NaCu<sub>2</sub>PSe<sub>4</sub> (space group I-42m) by r2SCAN meta-GGA → cell volume (16 atoms) 357.8 Å³, volume per atom 22.36 Å³
ScNi5Al4 (space group P4/mmm) by HISS+SOC → cell volume 123.7 Å³, number of atoms in the cell 10, volume per atom 12.37 Å³
ScNbO<sub>4</sub> (space group P-4m2) by DFT (PBE) → unit-cell volume (Z = 1) 65.09 Å³
In<sub>2</sub>O<sub>3</sub> (space group P6<sub>3</sub>/mmc) by DFT (PBEsol) → conventional cell volume 134.6 Å³, number of atoms in the cell 10
Co<sub>3</sub>In<sub>2</sub>Ge<sub>2</sub> (space group Immm) by DFT (PBEsol) → unit cell volume 206.9 Å³, number of formula units Z 2
Mg<sub>6</sub>TiO<sub>8</sub> (space group Fm-3m) by HSE06 hybrid DFT → volume of the unit cell 597.6 Å³, number of atoms in the cell 60
La2Pm3PuN6 (space group C2/m, #12) by r2SCAN meta-GGA → unit cell volume (Z = 2) 407.0 Å³
ordered In<sub>0.75</sub>Al<sub>0.25</sub>P<sub>0.5</sub>Sb<sub>0.5</sub> (space group Cm) by HSE06 hybrid DFT → conventional cell volume 456.5 Å³, number of atoms in the cell 16, volume per atom 28.53 Å³
DyRhBi (space group P-62m) by r2SCAN meta-GGA → cell volume V 198.5 Å³, number of atoms in the cell 9
SrNi<sub>2</sub>Ga<sub>2</sub> (space group Fddd) by r2SCAN meta-GGA → unit cell volume 745.9 Å³, number of atoms in the cell 40, volume per atom 18.65 Å³
RbGaSe<sub>3</sub> (space group R-3) by r2SCAN+rVV10 → unit-cell volume (hexagonal axes) 2757 Å³, number of formula units Z 18
TaVO<sub>5</sub> (space group Pmn2<sub>1</sub>) by SevenNet-0 (machine-learned potential) → volume of the unit cell (Z = 2) 186.5 Å³